First-principles data

[DFT (r2SCAN)] LiCe4Ge4 (Pnma): total spin moment = 4.96 μB/formula unit
[r²SCAN+U] orthorhombic magnesium niobium vanadium fluoride (Mg13NbV6F40) (Pmmm, orthorhombic) (remark: the magnetic order is undecided): net moment = 3.0 μB/formula unit
[r²SCAN+rVV10] monoclinic potassium hafnium selenide (K4Hf3Se14) (C2/c, monoclinic): total spin moment = 0.00 μB/formula unit
[r²SCAN+U] Mg4Co2GeO8 (P3m1) (remark: the magnetic order is undecided): total magnetic moment = 0.00 μB per formula unit
[DFT (r2SCAN)] SrScZrN3 (Imm2): total spin moment per formula unit = 0.00 μB
[r²SCAN+D4] rhombohedral SbC2H2I3 (R-3m, rhombohedral): magnetic moment = 0.00 μB per formula unit
[vdW-DF3-opt2] rhombohedral copper chromium oxide (CuCrO2) (R-3m, rhombohedral) (remark: in its own antiferromagnetic order): total magnetic moment = 0.00 μB per formula unit
[DFT (r2SCAN)] triclinic La4FeAl intermetallic (P-1, triclinic): magnetic moment = 0.00 μB/formula unit